Task: estimate the r2SCAN+rVV10 result for CuGe4 (P3_121).
Answer: unit-cell volume (15 atoms) 265.8 Å³

Q: What does EAM (force field) give for W16AgAu (C2/m)?
A: The unit cell volume (36 atoms) is 584.0 Å³.

Q: What does DFT-LDA give for NaK3S2 (Fd-3m)?
A: The volume of the conventional unit cell is 2687 Å³ and the number of atoms in the cell is 96.

Q: What does r2SCAN meta-GGA give for NaLi6Ni2N3 (P-3m1)?
A: The unit cell volume (12 atoms) is 138.7 Å³.

Task: estimate the DFT (PBEsol) result for In6AlN5As2 (R3m).
Answer: unit cell volume (hexagonal axes) 744.6 Å³ and number of atoms in the cell 42

Task: estimate the DFT (PBEsol) result for L21 TiNi2Ga.
Answer: unit cell volume 196.0 Å³ and number of atoms in the cell 16

Q: What does r2SCAN+rVV10 give for Sn(BF4)F (Cc)?
A: The cell volume (Z = 4) is 391.4 Å³.

Task: estimate the DFT (PBE) result for MgSnN2 (R3m).
Answer: volume of the conventional unit cell (hexagonal axes) 174.0 Å³, number of atoms in the cell 12 and volume per atom 14.50 Å³